Simulation summary

Recoil-free γ-ray resonance absorption by ruthenium-99 in C1 Ca2 Ga2 Ru2 in C2/m, #12 was studied in r2SCAN, where its ruthenium isomer shift referenced to metallic ruthenium equals -0.16 mm/s, its e²qQ for Ru equals 0.46 mm/s, its electric field gradient Vzz at Ru equals 5.94 ×10²¹ V/m² and its Ru-site field-gradient asymmetry parameter equals 0.63.
Within r²SCAN+rVV10, Cl4 La1 Ra1 in C2/c, #15 is found to have an absorptive part of the interband relative permittivity at 0.5 eV of 0.41, an absorptive part of the interband relative permittivity at 0.75 eV of 0.37, an absorptive part of the interband relative permittivity at 1 eV of 0.32, an absorptive part of the interband relative permittivity at 1.25 eV of 0.33, an absorptive part of the interband relative permittivity at 1.5 eV of 0.50 and an absorptive part of the interband relative permittivity at 2 eV of 2.6.
Within r2SCAN, ZrVGe in I4/mmm is found to have an electric field gradient Vzz at Zr of -3.28 ×10²¹ V/m², a Zr-site field-gradient asymmetry parameter of 0.00, a Zr quadrupolar coupling magnitude of 14.0 MHz, a highest Zr NQR frequency of 4.19 MHz, an electric field gradient Vzz at V of -1.03 ×10²¹ V/m² and a V-site field-gradient asymmetry parameter of 0.80.
Within r²SCAN + spin-orbit coupling, electrons in cubic K2PtBr6 in Fm-3m (remark: The undoped crystal's own electrons and holes change the coefficient by 10 μV/K or more up to 10¹⁸ per cm³ at 900 K, and the second set's often at heavier doping and lower temperature too. Those values hang on the gap, and on giving electrons and holes the same relaxation time. r2SCAN usually makes a gap too narrow. HSE06 gives these bands a gap of 1.94 eV) is found to have a thermoelectric power at 300 K and a carrier density of 1e+18 cm⁻³ of -488 uV/K, a thermoelectric power at 300 K and a carrier density of 1e+19 cm⁻³ of -293 uV/K, a thermoelectric power at 300 K and a carrier density of 1e+20 cm⁻³ of -120 uV/K and a thermoelectric power at 300 K and a carrier density of 1e+21 cm⁻³ of -31 uV/K.
Al2 Co4 Ga1 Sn1 in Pmmm, #47 was studied in PBEsol, where its mean atomic volume equals 12.3 Å³ per atom.
Within r2SCAN, Ce1 Ga1 in Cmcm, #63 is found to have a d ln M/d ln V of 0.57 and a bulk modulus of 46.4 GPa.
P1 Se3 Sn4 in I4/mmm, #139 was studied in r²SCAN+rVV10, where its minimum tin–phosphorus bond distance d_min equals 2.77 Å and its minimum tin–selenium bond distance d_min equals 2.92 Å.
Within r²SCAN+rVV10, Be2 Ge1 N4 Si1 in Pc, #7 is found to have a formation energy of -1.14 eV/atom.
P-type transport in F6 Mg1 Sn2 in P2_1/c, #14 was studied in r²SCAN + spin-orbit coupling, where its thermoelectric power at 300 K and a carrier density of 1e+18 cm⁻³ equals 733 uV/K, its thermoelectric power at 300 K and a carrier density of 1e+19 cm⁻³ equals 535 uV/K, its thermoelectric power at 300 K and a carrier density of 1e+20 cm⁻³ equals 339 uV/K and its thermoelectric power at 300 K and a carrier density of 1e+21 cm⁻³ equals 159 uV/K.
I6 In1 Tc1 in C2/m, #12 was studied in r²SCAN+rVV10, where its mean atomic volume equals 38.5 Å³ per atom.
Within HSE06, Ca2 In1 O6 Sb1 in P2_1/c, #14 is found to have a high-frequency relative permittivity of 3.72, a real part of the refractive index of 1.93, a linear birefringence of 0.012, a sub-gap reflectivity R of 0.100 and an electronic polarizability of 14.2 Å³ per formula unit.
Within r²SCAN with HSE06 band edges, Sn vacancy in BaCu2SnS4 in P3121 (in the growth that favours it most) is found to have a charge-state -4 formation energy (EF at the VB maximum) of 7.91 eV.
Within r²SCAN+U+rVV10, Cl5 Mn1 Pb1 in C2/c, #15 is found to have a minimum manganese–chlorine bond distance d_min of 2.26 Å and a minimum lead–chlorine bond distance d_min of 2.80 Å.
Within PBEsol, Ca1 O8 Sc4 Sr1 in F-43m, #216 is found to have a lowest optical-branch frequency at the BZ center (negative for an imaginary mode) of 154.9 cm⁻¹, a one-third of the trace of the high-frequency dielectric tensor of 4.144, a directionally averaged long-wavelength refractive index of 2.036 and an optical birefringence (extraordinary minus ordinary) of 0.000.
Within r²SCAN+rVV10, CsK2PdO2 in Pnnm is found to have a TN of 1.8 K, a T_MFA of 3.7 K, a Weiss constant θ of 0.10 K, a bandwidth of the spin-wave dispersion of 2.5 meV and a maximum magnon velocity of 1.0 km s⁻¹.
Cl4 Mg1 Zn1 in I-4, #82 was studied in HSE06, where its calculated energy gap equals 6.27 eV.